Crystal; Symmetry; Case; Functional; Result
Ta1.875Ru0.125O5; C2/c; random alloy; DFT-HSE06; calculated bandgap energy 2.65 eV
NiAl2; I4/mmm; -; DFT-r2SCAN; "mean Bader charge on nickel atoms -3.26 e; mean Bader charge on aluminum atoms 1.63 e"
Ca2RhSr; Pnma; -; DFT-r2SCAN; "Rh 4d orbital occupancy per atom 9.1; occupied Rh 4d band center relative to the Fermi level -1.70 eV"
C12H12ClNO5; P21; -; r2SCAN+rVV10; V/N 9.6 Å³/atom
Ba3Co2HgO6; C2; -; r2SCAN+U; calculated direct band gap 1.56 eV
NbO6V2; Cc; -; r2SCAN+U; "volumetric mass density 4.52 g/cc; formation energy with respect to competing phases 32 meV/atom"
Ba2CdTeO6; R-3; -; DFT-r2SCAN; "mean Bader charge on barium atoms 1.61 e; mean Bader charge on cadmium atoms 1.40 e; mean Bader charge on tellurium atoms 3.40 e; mean Bader charge on oxygen atoms -1.34 e"
GdYH2I4; P-6m2; -; r2SCAN+rVV10; bulk modulus 26 GPa
Bi2Fr2InNa; Ibam; -; r2SCAN+rVV10; V/N 41.6 Å³/atom
Mn3Fe3Si2; R3m; -; DFT-r2SCAN; "shear modulus of elasticity 44.3 GPa; Young's modulus (Y) 120 GPa; Poisson ratio 0.36; volumetric mass density 6.77 g/cc; bulk modulus B 138 GPa; elastic anisotropy index Aᵁ 55"
BaSi6ON8; Imm2; holes; HSE06 + SOC; "absolute Seebeck coefficient S(T = 600 K) at doping level N = 1e+18 cm⁻³ 792 uV/K; absolute Seebeck coefficient S(T = 600 K) at doping level N = 1e+19 cm⁻³ 594 uV/K; absolute Seebeck coefficient S(T = 600 K) at doping level N = 1e+20 cm⁻³ 396 uV/K; absolute Seebeck coefficient S(T = 600 K) at doping level N = 1e+21 cm⁻³ 204 uV/K"
KNaAs2O6; C2/c; -; r2SCAN shifted to the HSE06 gap; "refractive index at 5° from [001] at a wavelength of 589 nm 1.64; RI at 589 nm (along b) 1.67; refractive index at 589 nm nearly normal to the bc plane 1.70"
C3Mo2Nb3Ti; P3m1; -; optPBE-vdW; near-Fermi-level density of states (DOS, window half-width ≈ 0.2 eV) 0.547 states/eV per atom
PrCu2Sn2; I4/mmm; -; r2SCAN+rVV10, with independent particles; "film extinction coefficient at 248 nm 2.63; index of refraction of the film at 248 nm 1.81"
Ti3CoNi2; P4/mmm; -; DFT-r2SCAN; "ωp 4.53 eV; vF,rms 3.51 ×10⁵ m/s; resistivity–mean free path product (ρλ) 8.93 ×10⁻¹⁶ Ω m²; lowest Drude plasma frequency 3.59 eV; Drude plasma energy (maximum over directions) 4.93 eV; ρλ along the most favorable axis 7.47 ×10⁻¹⁶ Ω m²"
Mg4ScAlO7; P63/mmc; -; SevenNet-0 (machine-learned potential); "single-crystal elastic constant C44 51.02 GPa; Poisson's ratio νH in the Hill approximation 0.315; longitudinal sound velocity vl (polycrystalline) 8.252 km/s; polycrystalline transverse sound velocity 4.288 km/s; Debye temperature ΘD from the average sound velocity 630.7 K"